DFT results

## Sn$_{2}$ZrN$_{4}$ (space group Pm, monoclinic)
DFT (PBEsol) results
volume of the unit cell: 228.4 Å³
number of atoms in the cell: 14
volume per atom: 16.32 Å³

## AsTeCl (space group P6$_{3}$mc, hexagonal)
r²SCAN+D4 results
conventional cell volume: 162.1 Å³
number of atoms in the cell: 6
volume per atom: 27.02 Å³

## PdRhAs (space group F$\bar{4}$3m, cubic)
AM05 results
cell volume: 188.1 Å³
number of atoms in the cell: 12

## Ca2CdTe3 (space group P-3m1)
r²SCAN+D4 results
unit cell volume (Z = 1): 184.0 Å³
volume per atom: 30.66 Å³

## CoSbS$_{3}$ (space group C2/m, monoclinic)
rev-vdW-DF2 results
volume of the unit cell (20 atoms): 395.8 Å³
volume per atom: 19.79 Å³

## Mo$_{5}$Ta (space group Cmmm, orthorhombic)
PET-OMat-S (machine-learned potential) results
cell volume V (12 atoms): 193.7 Å³
volume per atom: 16.14 Å³

## Cs2SnBrCl5 (space group I4mm)
DFT-LDA results
unit cell volume: 518.2 Å³
number of atoms in the cell: 18
volume per atom: 28.79 Å³

## Cu$_{3}$PSSe$_{3}$ (space group Cm, monoclinic)
DFT (PBEsol) results
unit-cell volume (Z = 2): 306.2 Å³